DFT results

crystal, symmetry, system, theory, remark, DOS within ~0.2 eV of EF [states/eV per atom]
Zn4Cu2Cd, I4/mmm, -, HSE06, "doubtful: the k-mesh, or the interpolation on it, may be too coarse", 0.223
Ga2LaSr, P2_1/m, "(010)-oriented surface, t_film = 10.8 Å", rMS-RPBEl, -, 0.931